tetragonal Zn2TiSc (space group P4/mmm) by r²SCAN => CIELAB lightness 77, CIE 1976 a* coordinate -2, CIE 1976 b* coordinate -1, CIE 1976 a,b chroma 2
orthorhombic AlGaIr (space group Pnma) by r²SCAN => CIELAB lightness 71, CIE 1976 a* coordinate -1, CIE 1976 b* coordinate 1, CIE 1976 a,b chroma 2
orthorhombic Sn8RhY4 (space group Pmm2) by r²SCAN => CIELAB lightness 77, CIE 1976 a* coordinate -1, CIE 1976 b* coordinate 2, CIE 1976 a,b chroma 2
trigonal Pt2RhYGe2 (space group P-3m1) by r²SCAN => CIELAB lightness 76, CIE 1976 a* coordinate 5, CIE 1976 b* coordinate 2, CIE 1976 a,b chroma 5
orthorhombic ordered NbW1.5Mo1.5 (space group Immm) by r²SCAN => CIELAB lightness 80, CIE 1976 a* coordinate 1, CIE 1976 b* coordinate 0.00, CIE 1976 a,b chroma 1
rhombohedral Al6Au12Mg (space group R-3) by r²SCAN => CIELAB lightness 86, CIE 1976 a* coordinate 1, CIE 1976 b* coordinate 3, CIE 1976 a,b chroma 3
Mg6InGa6 (space group Immm) by r²SCAN => CIELAB lightness 93, CIE 1976 a* coordinate 1, CIE 1976 b* coordinate 1, CIE 1976 a,b chroma 2
orthorhombic SnAu3Ba2 (space group Imm2) by r²SCAN => CIELAB lightness 73, CIE 1976 a* coordinate 1, CIE 1976 b* coordinate -2, CIE 1976 a,b chroma 2
orthorhombic Rh3ScSi2 (space group Imma) by r²SCAN => CIELAB lightness 77, CIE 1976 a* coordinate 2, CIE 1976 b* coordinate 6, CIE 1976 a,b chroma 7
hexagonal Co3Zr2Si (space group P6_3/mmc) by r²SCAN => CIELAB lightness 80, CIE 1976 a* coordinate 4, CIE 1976 b* coordinate -3, CIE 1976 a,b chroma 5
monoclinic Pd2Mg2Sc3 (space group C2/m) by r²SCAN => CIELAB lightness 79, CIE 1976 a* coordinate -1, CIE 1976 b* coordinate 7, CIE 1976 a,b chroma 7
FeCoPt2 (space group P4/mmm) by r²SCAN => CIELAB lightness 83, CIE 1976 a* coordinate -1, CIE 1976 b* coordinate -2, CIE 1976 a,b chroma 2
hexagonal Zn3AgCuLa (space group P-6m2) by r²SCAN => CIELAB lightness 82, CIE 1976 a* coordinate -5, CIE 1976 b* coordinate 2, CIE 1976 a,b chroma 5
hexagonal Pb3NiLu5 (space group P6_3/mcm) by r²SCAN => CIELAB lightness 76, CIE 1976 a* coordinate 4, CIE 1976 b* coordinate -3, CIE 1976 a,b chroma 5
tetragonal Bi4GaLa2 (space group P-4m2) by r2SCAN+rVV10 => CIELAB lightness 77, CIE 1976 a* coordinate 3, CIE 1976 b* coordinate 1, CIE 1976 a,b chroma 3
tetragonal Al3RhNi2 (space group P4/mmm) by r²SCAN => CIELAB lightness 71, CIE 1976 a* coordinate 3, CIE 1976 b* coordinate 4, CIE 1976 a,b chroma 5
hexagonal Zn2Ca (space group P6/mmm) by r²SCAN => CIELAB lightness 86, CIE 1976 a* coordinate 3, CIE 1976 b* coordinate 0.00, CIE 1976 a,b chroma 3
tetragonal CoFeLaP2 (space group I-4m2) by r²SCAN => CIELAB lightness 76, CIE 1976 a* coordinate -4, CIE 1976 b* coordinate 5, CIE 1976 a,b chroma 6
Mg2RhB6 (space group Pbam) by r²SCAN => CIELAB lightness 72, CIE 1976 a* coordinate 1, CIE 1976 b* coordinate 2, CIE 1976 a,b chroma 2
cubic AlRhLi2 (space group F-43m) by r²SCAN => CIELAB lightness 85, CIE 1976 a* coordinate 0.00, CIE 1976 b* coordinate 4, CIE 1976 a,b chroma 4
Ta10W (space group C2/m) by r²SCAN => CIELAB lightness 70, CIE 1976 a* coordinate 5, CIE 1976 b* coordinate -3
monoclinic In2MgSr2 (space group C2/m) by r²SCAN => CIELAB lightness 80, CIE 1976 a* coordinate 1, CIE 1976 b* coordinate 7, CIE 1976 a,b chroma 7
tetragonal ordered BaMg1.5Zn0.5Ge2 (space group P-4m2) by r²SCAN => CIELAB lightness 72, CIE 1976 a* coordinate 1, CIE 1976 b* coordinate -9, CIE 1976 a,b chroma 9
orthorhombic Ir4RhFe (space group Pmmm) by r²SCAN => CIELAB lightness 89, CIE 1976 a* coordinate 0.00, CIE 1976 b* coordinate 2, CIE 1976 a,b chroma 2
orthorhombic Sn5Sc2 (space group Pmmn) by r²SCAN => CIELAB lightness 83, CIE 1976 a* coordinate 3, CIE 1976 b* coordinate 2, CIE 1976 a,b chroma 3
tetragonal Cr3GeN (space group P-42_1m) by r²SCAN => CIELAB lightness 74, CIE 1976 a* coordinate 1, CIE 1976 b* coordinate 3, CIE 1976 a,b chroma 3
HoPdGa (space group Pnma) by r²SCAN => CIELAB lightness 78, CIE 1976 a* coordinate 4, CIE 1976 b* coordinate 12, CIE 1976 a,b chroma 12
monoclinic Pb4La3Li2 (space group C2/m) by r²SCAN => CIELAB lightness 75, CIE 1976 a* coordinate 1, CIE 1976 b* coordinate -2, CIE 1976 a,b chroma 3
Sc2ZrAu2 (space group P4/mbm) by r²SCAN => CIELAB lightness 80, CIE 1976 a* coordinate -3, CIE 1976 b* coordinate 15, CIE 1976 a,b chroma 15
trigonal Ga2Cu2MgY (space group P-3m1) by r²SCAN => CIELAB lightness 74, CIE 1976 a* coordinate 5, CIE 1976 b* coordinate 0.00, CIE 1976 a,b chroma 5
NaAg2PtBr8 (space group P2/m) by r2SCAN+rVV10 => CIELAB lightness 51, CIE 1976 a* coordinate -6, CIE 1976 b* coordinate 1, CIE 1976 a,b chroma 6
monoclinic Pt5Ge2 (space group C2/c) by r²SCAN => CIELAB lightness 80, CIE 1976 a* coordinate 0.00, CIE 1976 b* coordinate 5, CIE 1976 a,b chroma 5